r²SCAN run on Zr(SO4)2 (Pnma), at 300 K finished: κ_lat (c axis) = 1.0 W m-1 K-1
r2SCAN+rVV10 run on C12H12Cu2O4S4 (P2_1/c) finished: nearest-neighbour H–C distance = 1.09 Å, nearest-neighbour C–O distance = 1.25 Å, nearest-neighbour spacing d(C–C) = 1.40 Å, nearest-neighbour C–S distance = 1.79 Å, nearest-neighbour Cu–O distance = 1.99 Å
r²SCAN run on NaHoS2 (R-3m) finished: Na phonon band center = 153 cm⁻¹, Ho phonon band center = 108 cm⁻¹, S phonon band center = 230 cm⁻¹
r²SCAN run on Cu4FeSe4 (1 0 5) (I-42m) finished: γ_surf = 0.45 J m⁻²
r2SCAN with spin–orbit coupling run on BiO4Sc (Cmmm) (remark: The undoped crystal's own electrons and holes change the coefficient by 10 μV/K or more up to 10¹⁹ per cm³ at 900 K, and the second set's often at heavier doping and lower temperature too. Those values, of which some even have their sign reversed, hang on the gap, and on giving electrons and holes the same relaxation time. r2SCAN usually makes a gap too narrow. HSE06 gives these bands a gap of 1.80 eV) finished: relaxation-time-normalized electrical conductivity of the undoped crystal parallel to the a axis at 600 K = 0.0030 ×10¹⁸ per Ω m s, relaxation-time-normalized electrical conductivity of the undoped crystal parallel to the a axis at 900 K = 0.071 ×10¹⁸ per Ω m s, relaxation-time-normalized electrical conductivity of the undoped crystal parallel to the b axis at 600 K = 0.0020 ×10¹⁸ per Ω m s, relaxation-time-normalized electrical conductivity of the undoped crystal parallel to the b axis at 900 K = 0.045 ×10¹⁸ per Ω m s, intrinsic σ/τ along c at 600 K = 0.0021 ×10¹⁸ per Ω m s, intrinsic σ/τ along c at 900 K = 0.050 ×10¹⁸ per Ω m s
r²SCAN run on InIr4La8 (C2/m) finished: main component Vzz of the EFG tensor at In = -4.90 ×10²¹ V/m², In-site field-gradient asymmetry parameter = 0.87, absolute value of the nuclear quadrupole coupling constant of indium = 91.5 MHz, highest-frequency In NQR line = 14.3 MHz
r²SCAN run on BiGa2Zr5 (I4/mcm) finished: Bi 6s orbital occupancy per atom = 1.5, EF-referenced center of mass of the occupied Bi 6s partial DOS = -11.75 eV, Bi 6p orbital occupancy per atom = 3.6, EF-referenced center of mass of the occupied Bi 6p partial DOS = -3.46 eV
r2SCAN and PBEsol+U run on O9YZr4 (P1) finished: maximum longitudinal piezoelectric coefficient e33* = 1.62 C/m², maximum longitudinal piezoelectric coefficient d33* = 15.2 pC/N, maximum piezoelectric strain constant in shear = 20.0 pC/N, magnitude of the hydrostatic piezoelectric coefficient dh = 5.0 pC/N, maximum longitudinal piezoelectric voltage coefficient g33* = 68.5 mV m/N, maximum thickness-mode electromechanical coupling coefficient k_t² = 5.5 %
r2SCAN+rVV10 run on P6/mmm LaZn5(0001) on Fddd RuAl2(001) finished: shortest distance across the interface = 2.60 Å, interface dipole Δ = 0.27 eV
GGA-PBEsol run on AlCoNb (P6_3/mmc) (remark: without LO-TO splitting) finished: highest optical phonon frequency at Γ = 431 cm⁻¹
r2SCAN+rVV10 shifted to the HSE06 gap run on Pu2S6Tl2U (C2/m) finished: theoretical onset energy in excess of the band gap Eg = 0.00 eV, E_onset (direct absorption, α = 10/μm) = 2.13 eV, ideal solar cell efficiency η (thickness L = 0.5 μm, direct absorption) = 21.3 %
r²SCAN run on AlCu4ScZn2 (R-3m) finished: CIE L* = 80, CIE 1976 a* coordinate = 1, b* coordinate in CIELAB colour space = 1, C* (CIELAB color) = 2